Calculated properties

Ca₂MgH₄Bi₂O₁₀ (space group P1̄) by MACE-MPA-0 (machine-learned potential) -> unit-cell volume 248.9 Å³, number of formula units Z 1